(211)-oriented Os₄NdP₁₂ skutterudite surface, outermost layer P, subsurface P and NdOs₂
functional: DFT (r2SCAN)
E_vac − EF: 4.3 eV

InPdGd (#189)
functional: DFT (r2SCAN)
C11: 134 GPa
C12: 68.9 GPa
C13: 80.7 GPa
C33: 107 GPa
C44: 49.4 GPa

CeAmZr2O7 (Imma)
functional: r²SCAN+U shifted to the HSE06 gap
computed absorption onset relative to the band gap: 0.03 eV
direct optical absorption onset E_onset at 10 μm⁻¹: 2.61 eV
linear absorption coefficient (direct transitions, 589 nm): 0.00 per μm
ideal solar cell efficiency for a 0.5 μm thick absorber with direct absorption only: 7.9 %

K3NpF8 (I4/mmm)
functional: hybrid DFT (HSE06)
computed electronic band gap: 3.4 eV

WPO₅ (#15), S atom occupying a P lattice site, substitution level 1/4
functional: DFT (r2SCAN)
unit cell dimension a: 7.029 angstrom
lattice parameter b: 7.984 angstrom
unit-cell parameter c: 7.263 angstrom
average nearest-neighbor distance at the 4-coordinate dopant site: 1.479 angstrom
relative change in volume per atom: 0.665 %

NpSe2 (P4/nmm)
functional: hybrid DFT (HSE06)
average DOS within approximately ±0.2 eV of the Fermi level: 0.178 states/eV per atom
spin polarization P close to the Fermi level: 25.95 %
maximum site-projected spin moment: 3.699 μB

PtSrTeO₆ (#149), for T = 300 K
functional: DFT (r2SCAN)
median phonon group velocity (heat-carrying modes, κ_max direction): 2.1 km s⁻¹
median phonon lifetime (heat-carrying modes, κ_max direction): 15 ps

Sc₄Se₂S (#65)
functional: DFT (r2SCAN)
crystallographic density Dx: 4.14 g/cm³
energy above the convex hull of competing phases: 96 meV atom⁻¹
atomization energy per atom: 5.03 eV atom⁻¹
total DOS at the Fermi energy: 0.47 per eV per atom

PdCs₂H₄ (#136), +3.6% [001] uniaxial strain
functional: r²SCAN+D3(BJ)-ATM
remark: without LO-TO splitting
highest-frequency Γ mode without LO–TO splitting: 1871 cm-1

TcCs₃H₈ (#121)
functional: DFT (r2SCAN)
dE_g/dP: 43.2 meV/GPa
computed change in band gap per unit volumetric strain: -0.94 eV
computed dE_g^dir/d ln V: -0.94 eV
bulk modulus: 21.6 GPa

GaAg₃Ca₂ (#8)
functional: DFT (r2SCAN)
electric field gradient Vzz at Ga: 4.88 ×10²¹ V/m²
ηQ(Ga): 0.50
Ga quadrupolar coupling constant CQ (absolute value): 20.2 MHz
highest-frequency Ga NQR line: 10.5 MHz

Bi₂MoO₆ (110)/TiO₂ (100) [P4₂/mnm]
functional: r²SCAN+rVV10
work of separation: 0.649 J m⁻²
shortest interatomic distance across the interface: 1.96 angstrom
interface dipole Δ: -1.17 eV

Zn₃Ni₂Sr₂ (#12)
functional: DFT (r2SCAN)
Fermi-level density of states: 0.51 per eV per atom

AuCd-type PtMo
functional: DFT (r2SCAN)
Mo-projected ⟨ωph⟩: 192 cm-1
Pt-projected ⟨ωph⟩: 136 cm-1

TaLaON₂ (#26), for T = 300 K
functional: DFT (r2SCAN)
CV: 2.46 MJ/(m³ K)
size of cubic forces relative to harmonic forces in per cent for classical thermal motion: 13

AgPd₆Rh (#12)
functional: DFT (r2SCAN)
closest Pd–Pd contact distance: 2.73 angstrom
shortest Rh–Pd bond length: 2.73 angstrom
shortest Pd–Ag bond length: 2.78 angstrom

Sc₇SiS₅ (#63)
functional: DFT (r2SCAN)
first-step mass gain due to Mg uptake: 3.1 %

HgF₂ (#62), +1% [100] uniaxial strain
functional: hybrid DFT (HSE06)
remark: without LO-TO splitting
highest-frequency Γ mode without LO–TO splitting: 373 cm-1

Bi₂C₃O₉ (#199), electron transport
functional: r²SCAN + SOC
Seebeck coefficient S at T = 300 K and doping concentration 1e+18 cm⁻³: -644 uV/K
Seebeck coefficient S at T = 300 K and doping concentration 1e+19 cm⁻³: -446 uV/K
Seebeck coefficient S at T = 300 K and doping concentration 1e+20 cm⁻³: -250 uV/K
Seebeck coefficient S at T = 300 K and doping concentration 1e+21 cm⁻³: -76 uV/K

Ca3AgAu3 (Imm2)
functional: DFT (r2SCAN)
silver 4d occupation number per atom: 9.9
centre of gravity of the occupied Ag 4d states with respect to the Fermi energy: -4.98 eV
gold 5d occupation number per atom: 9.8
centre of gravity of the occupied Au 5d states with respect to the Fermi energy: -4.67 eV

AlGa₂As₃ (#119), lattice fixed to that of Ga₂AlP₃
functional: evGW0@r²SCAN
computed electronic band gap: 1.8 eV

zinc-blende BeTe
functional: r²SCAN+rVV10
formation enthalpy: -0.5 eV atom⁻¹

SnIn₃Ir₂Sr₂ (#8)
functional: DFT (r2SCAN)
resistivity–mean free path product along the worst axis: 36.1 ×10⁻¹⁶ Ω m²

NbSb2 (C2/m), (001) surface, ending in Sb over Nb
functional: DFT (r2SCAN)
surface energy: 1.2 J m⁻²